Calculated properties

Calculations on trigonal Al1 As2 Ga2 Sb1 [P3m1] with PET-OMat-S+D3(BJ) (machine-learned potential) yield a unit-cell volume (Z = 1) of 150.0 Å³.
Calculations on cubic Hf1 Zn1 [Pm-3m] with WC yield a unit-cell volume of 34.70 Å³ and a number of atoms in the cell of 2.
Calculations on rhombohedral Br1 H1 I1 Tl1 [R3m] with r²SCAN+rVV10 yield a unit-cell volume (hexagonal axes) of 479.2 Å³ and a number of formula units Z of 3.
With DFT (PBEsol), we obtain for tetragonal Au2 Mg1 Zn1 [P4/mmm] a unit-cell volume of 64.69 Å³, a number of formula units Z of 1 and a volume per atom of 16.17 Å³.